{"formula": "BaSrAg2As2", "sg": "P-3m1", "xc": "r2SCAN meta-GGA", "unit cell volume (6 atoms) [Å³]": 158.0}
{"formula": "Bi14Mo5O36", "sg": "C2", "xc": "r2SCAN+rVV10", "unit cell volume [Å³]": 1637, "number of atoms in the cell": 110}
{"formula": "MgCoNi2C", "sg": "P4/mmm", "xc": "PET-OMat-S (machine-learned potential)", "unit cell volume (Z = 1) [Å³]": 54.62}
{"formula": "rock-salt NiH", "xc": "r2SCAN+rVV10", "unit cell volume (Z = 4) [Å³]": 49.36, "volume per atom [Å³]": 6.170}